Computed values

At the r²SCAN level, Ca2Cu2Zn (Immm) shows a worst-axis ρ0λ of 21.1 ×10⁻¹⁶ Ω m². According to r²SCAN+rVV10, As4HfLa3 (Cmmm) has a worst-axis ρ0λ of 28.5 ×10⁻¹⁶ Ω m². At the r²SCAN level, V5Cr (Cmmm) shows a worst-axis ρ0λ of 7.13 ×10⁻¹⁶ Ω m² and a degree of transport spin polarisation of 11 %. At the r²SCAN level, CoLaRhSn2 (P4/nmm) shows a worst-axis ρ0λ of 71.7 ×10⁻¹⁶ Ω m². According to r²SCAN, Mg5Rh6Zn (Immm) has a worst-axis ρ0λ of 9.68 ×10⁻¹⁶ Ω m². At the r²SCAN level, Ga2LaMgZn (I-4m2) shows a worst-axis ρ0λ of 25.3 ×10⁻¹⁶ Ω m².